Simulation summary

[DFT-HSE06] Sr2RhZn [Amm2]: density of electronic states g(E) within roughly 0.2 eV on either side of the Fermi level = 0.482 states/eV per atom, mean Fermi velocity ⟨vF⟩ = 4.438 10⁵ m/s
[r2SCAN+D3(BJ)-ATM] Sc4AsS4 [No. 12], +4.5% strain applied along the [100] axis: density of electronic states g(E) within roughly 0.2 eV on either side of the Fermi level = 0.273 states/eV per atom, strain-induced change in total energy = 13.20 meV atom⁻¹, uniaxial stress (+ tensile, − compressive) = 4.655 GPa
[AM05] CrOF2 [P4/mmm] (remark: not the ground state): density of electronic states g(E) within roughly 0.2 eV on either side of the Fermi level = 0.247 states/eV per atom, mean Fermi velocity ⟨vF⟩ = 4.584 10⁵ m/s, spin polarisation near the Fermi level = 90.01 %, largest local spin magnetic moment μ_spin = 1.600 μ_B
[DFT-r2SCAN] VNbC [R3m]: density of electronic states g(E) within roughly 0.2 eV on either side of the Fermi level = 0.801 states/eV per atom, mean Fermi velocity ⟨vF⟩ = 2.700 10⁵ m/s, direction-averaged Drude plasma frequency = 3.601 eV, ab-plane unscreened plasma frequency = 3.468 eV, c-axis unscreened plasma energy = 3.852 eV, product of resistivity and electron mean free path, averaged over directions = 11.27 10⁻¹⁶ Ω m²
[DFT-r2SCAN] Mg4PtCu [No. 97] (remark: doubtful): density of electronic states g(E) within roughly 0.2 eV on either side of the Fermi level = 0.411 states/eV per atom
[LDA (VWN)] Ti2Ge [No. 140]: density of electronic states g(E) within roughly 0.2 eV on either side of the Fermi level = 0.556 states/eV per atom
[DFT (LDA)] Sb5Se4 [I4/m]: density of electronic states g(E) within roughly 0.2 eV on either side of the Fermi level = 0.352 states/eV per atom
[LDA+SOC] Pt8NiPd [P4/m]: density of electronic states g(E) within roughly 0.2 eV on either side of the Fermi level = 1.690 states/eV per atom, largest local spin magnetic moment μ_spin = 0.411 μ_B, magnitude of the largest atomic orbital magnetic moment = 0.031 μ_B